Crystal, Symmetry, System, Theory, Result
MgCd3Te4, Amm2, "(010) surface, ending in half a plane of Cd2Te2 over MgCdTe2, from the bulk band edges", HSE06 hybrid DFT, CBM depth below vacuum 4.10 eV
K2OsNCl5, "Pnma, No. 62", -, r2SCAN meta-GGA, E_hull 79 meV atom⁻¹; atomisation energy per atom 3.58 eV per atom; ρ_calc 3.40 g/cm3; energy of formation including the spin-orbit interaction -1.237 eV per atom
Ni6GeSb, P4/mmm, -, r2SCAN meta-GGA, DOS at EF with SOC 0.46 per eV per atom
magnesium zinc phosphide MgZn2P2, "P-3m1, No. 164", -, PBEsol+D3(BJ), atomic volume 16.3 Å3/atom
intermetallic U4Ir4TlIn, "P4/m, No. 83", -, HSE06 hybrid DFT, calculated band-gap energy 0.00 eV
calcium mercury cadmium sulfide CaHg2Cd2S5, "Imm2, No. 44", -, r2SCAN meta-GGA, CBM effective mass 0.16 mₑ
NbAsP, "P4/nmm, No. 129", -, DFT (PBEsol), electronic DOS in a window of about ±0.2 eV centered on the Fermi energy 0.411 states/eV per atom; GH 71.09 GPa; E_Hill 184.8 GPa; elastic stiffness constant C11 198.6 GPa; elastic stiffness constant C12 132.4 GPa; elastic stiffness constant C13 109.0 GPa
lithium gadolinium yttrium fluoride Li2GdYF8, "I-4, No. 82", -, r2SCAN meta-GGA, EFG Vzz (Gd) -7.19 ×10²¹ V/m²; quadrupole asymmetry parameter for gadolinium 0.00; absolute value of the nuclear quadrupole coupling constant of gadolinium 221 MHz; highest-frequency Gd NQR line 110 MHz; EFG Vzz (Y) -2.86 ×10²¹ V/m²; quadrupole asymmetry parameter for yttrium 0.00
Tl2Cr2TiSe6, C2/m, -, r2SCAN+rVV10 shifted to the HSE06 gap, RI (long-wavelength limit) 3.51; ion-clamped dielectric constant 12.3; RI at 589 nm 3.68; Δn (long-wavelength limit) 0.167; birefringence (λ = 589 nm) 0.374; photon energy hν at the 1 per micron onset of direct absorption 1.05 eV
RbLaCuO3, C2/m, -, r2SCAN+U, total magnetic moment per atom 0.00 Bohr magnetons per atom
thortveitite-type Tm2Si2O7, -, -, r2SCAN meta-GGA, isochoric specific heat capacity (298 K) 0.370 J g⁻¹ K⁻¹
magnesium gallium silicide MgGaSi, "Pnma, No. 62", -, r2SCAN meta-GGA, CIELAB lightness 83; CIE a* 2; CIE b* -6; chroma in the CIE L*a*b* colour space 6
SrCuO6I, "P312, No. 149", -, HISS, calculated band-gap energy 3.47 eV
SrIrInSn, R3m, -, r2SCAN meta-GGA, CIELAB lightness 78; CIE a* -5; CIE b* 14; chroma in the CIE L*a*b* colour space 15
In3BN4, "P-43m, No. 215", -, HSE06 hybrid DFT, atomic volume 12.4 Å3/atom
cobalt titanium fluoride CoTiF6, "C2/m, No. 12", -, r2SCAN+U, E_hull 0.0 meV atom⁻¹; ρ_calc 3.32 g/cm3
BiCuOSe, P4/nmm, electrons, HSE06 + SOC, Seebeck coefficient at 300 K and a carrier concentration of 1e+18 cm⁻³ -312 μV/K; Seebeck coefficient at 300 K and a carrier concentration of 1e+19 cm⁻³ -148 μV/K; Seebeck coefficient at 300 K and a carrier concentration of 1e+20 cm⁻³ -67 μV/K
sulvanite Cu3VS4, "P-43m, No. 215", "Cu self-interstitial (Cu_i), in the growth environment that most promotes this defect", r2SCAN with HSE06 band edges, energy of formation for net charge +1 with the electron chemical potential at the VBM -0.28 eV; energy of formation for net charge 0 with the electron chemical potential at the VBM 1.12 eV
calcium magnesium arsenide CaMg5As4, "P-3m1, No. 164", -, r2SCAN meta-GGA, atomic volume 22.2 Å3/atom
scandium palladium phosphide Sc3Pd4P4, "Immm, No. 71", -, r2SCAN meta-GGA, "resistivity × MFP, worst axis 88.3 ×10⁻¹⁶ Ω m²"
Ga4Al5, Cmmm, "(110) surface, ending in GaAl2 over Ga", r2SCAN meta-GGA, surface formation energy 0.68 J m-2
RbMgAsBr6, "P312, No. 149", -, BEEF-vdW, formation energy per atom -1.27 eV per atom
GdBiCu2O2Se2, "P4mm, No. 99", -, r2SCAN meta-GGA, Bi 6p electron count per atom (filled states) 1.5; occupied Bi 6p band centre relative to the VBM -5.13 eV; Cu 3d electron count per atom (filled states) 9.8; occupied Cu 3d band centre relative to the VBM -1.99 eV; O 2p electron count per atom (filled states) 4.9; occupied O 2p band centre relative to the VBM -4.35 eV
Ba3Sn3Si2O13, "P-62m, No. 189", -, HSE06 hybrid DFT, calculated minimum direct band gap 4.04 eV